{"formula": "wurtzite-structured GaN(11−20)/Sn(100) interface", "xc": "r2SCAN+rVV10", "remark": "this method failed its lab check", "ideal work of separation [J m⁻²]": 1.07, "work of adhesion (limited to the metal's work of cohesion) [J m⁻²]": 1.07}
{"formula": "P4/mmm CoPt(001) on R-3m MgAl2Se4(0001), fit 2", "xc": "r2SCAN+rVV10", "remark": "this method failed a lab check: work of separation", "ideal work of separation [J m⁻²]": 0.679}
{"formula": "MgS(100) with a rhombohedral Ga2O3(01-12) overlayer", "xc": "r2SCAN+rVV10", "ideal work of separation [J m⁻²]": 1.91, "shortest nearest-neighbour distance across the interface [Å]": 2.04, "interface dipole [eV]": 0.798}
{"formula": "R-3c In5Cl9(01-12) on Pnma SnSe(100)", "xc": "r2SCAN+rVV10", "ideal work of separation [J m⁻²]": 0.186, "shortest nearest-neighbour distance across the interface [Å]": 3.36, "interface dipole [eV]": 0.270}